We ran r2SCAN meta-GGA on TiTe (space group P-6m2) and found that its entropy at 298.15 K is 64.10 J/(mol K).